DFT results

Calculations on monoclinic SnPd3O8 (P2_1/c) (temperature: 900, carriers: electrons, doping: 19) with AMSET, without screening, in r²SCAN with spin-orbit coupling yield a Seebeck coefficient with 10¹⁹ electrons per cm³ at 900 K by AMSET of -641 μV/K.
Calculations on substitutional Hf on the Sc site (next to 4 Ag, 3 Ga and 1 Zn) in rhombohedral GaZnAg2Sc4 (R-3m) (1/16 substitution) with BEEF-vdW yield a density of states within about 0.4 eV of the Fermi level of 0.981 states/eV per atom.